Simulation summary

hexagonal Gd3La (#194); r2SCAN meta-GGA; average vacancy-set energy 1.86 eV
AlGe2Sb (I-42d); r2SCAN+rVV10; crystallographic density Dx 4.67 g/cc; energy relative to the most stable decomposition products 149 meV per atom; cohesive energy (E_coh) 3.64 eV/atom
monoclinic Zr2CdNaF11 (#12); r2SCAN meta-GGA; electron effective mass 5.60 m₀
orthorhombic SnPdSr (#62); r2SCAN meta-GGA; reflectance trough wavelength 500 nm; reflectivity at the dip wavelength 43 %